Simulation summary

Crystal  Space group  Case  Theory  avg. 1NN radial relaxation around the defect (+ outward, − inward) [Å]  Maximum host-atom displacement [Å]
cubic Fe₁₁Ge₅  Pm-3m, #221  Fe_Ge (q = 0) (site 2 of 3), 32-atom supercell  r2SCAN  -0.040  0.040
tetragonal Au₉PdPt₂  P4/mmm, #123  V_Pt (q = 0), 24-atom supercell  r2SCAN  -0.028  0.049